First-principles data

Formula; Space group; Method; Remark; Formation energy [eV per atom]; experiment
α-alane (aluminum trihydride); -; DFT-r2SCAN; -; -0.07; formation enthalpy -12 kJ/mol (hexagonal, 298.15 K)
In1 Ru5 Ta4; P4/mmm; DFT-r2SCAN; -; -0.37; -
La3ScSn12; P4/mmm; DFT-r2SCAN; -; -0.47; -
C6H13Cl2NO5; P21; r2SCAN+rVV10; -; -0.56; -
Pb4SnPoS4; R3m; r2SCAN+rVV10; -; -0.54; -
Cd2 Mn1 S3; P6₃mc; SCAN+rVV10; "not the ground state; doubtful: it includes the strain energy of another functional's geometry"; -0.86; -
Ga2 Ir2 Sn1; Pbcn; DFT-r2SCAN; -; -0.39; -
C₈H₆CuN₃; P2₁/c; r2SCAN+rVV10; -; 0.04; -
Ti4SbAsN2; P-6m2; DFT-r2SCAN; -; -1.28; -
Ga1 Mn1 Rh6; P4/mmm; DFT-r2SCAN; -; -0.27; -
NaNi2AlO6; C2/m; DFT-r2SCAN; -; -1.73; -
Ba1 Fe1 H8 Mg2; P3̄m1; DFT-r2SCAN; -; -0.44; -
K3 Np3 Pb1 S8; R3̄m; r2SCAN+rVV10; -; -1.67; -
Al3 Pt4 Sn1 Y2; P4̄m2; DFT-r2SCAN; -; -1.12; -
Mo3 Ta2 V2; C2/m; DFT-r2SCAN; -; -0.09; -
O18 Sr1 V13; P1; r2SCAN+U; -; -2.46; -